Computed values

r2SCAN+rVV10 gives Li3NiCoMnO6 (space group C2) an energy of formation of -1.94 eV per atom.